Calculated properties

r²SCAN+SOC predicts that n-type carriers in Rh2MoO6 (P4_2/mnm) (remark: The undoped crystal's own electrons and holes change the coefficient by 10 μV/K or more up to 10²¹ per cm³ at 300 K, up to 10²¹ at 600 K and up to 10²¹ at 900 K, and the second set's often at heavier doping and lower temperature too. Those values, of which some even have their sign reversed, hang on the overlap, and on giving electrons and holes the same relaxation time. r2SCAN can close a real gap. HSE06 gives these bands a gap of 0.63 eV) has a thermoelectric power at 600 K and a carrier density of 1e+18 cm⁻³ of -6 μV/K, a thermoelectric power at 600 K and a carrier density of 1e+19 cm⁻³ of -7 μV/K, a thermoelectric power at 600 K and a carrier density of 1e+20 cm⁻³ of -10 μV/K and a thermoelectric power at 600 K and a carrier density of 1e+21 cm⁻³ of -40 μV/K.